DFT results

DFT-r2SCAN gives β-LiAl (Fd-3m) (+1.5% uniaxial strain along [111]) (remark: doubtful) a Drude ħω_p (ab-plane component) of 2.358 eV. DFT-r2SCAN predicts that Ti2Cd (I4/mmm) (+0.8% biaxial strain in the (001) plane) (remark: doubtful) has a Drude ħω_p (ab-plane component) of 3.170 eV. DFT-r2SCAN predicts that rock-salt YAs (Fm-3m) (-4.5% biaxial strain in the (001) plane) (remark: doubtful) has a Drude ħω_p (ab-plane component) of 2.370 eV.